Calculated properties

Q: What does DFT-PBEsol give for CaF2 (P42/mnm)?
A: The unit cell volume is 94.49 Å³ and the number of formula units Z is 2.

Q: What does PET-OMAD-S (machine-learned potential) give for Cu3AgIn5 (I-4m2)?
A: The unit cell volume (18 atoms) is 355.6 Å³.